{"compound": "ordered InP0.4As0.6", "space_group": "R3m, no. 160", "method": "r2SCAN", "volume of the unit cell (hexagonal axes) [Å³]": 821.2, "number of atoms in the cell": 30}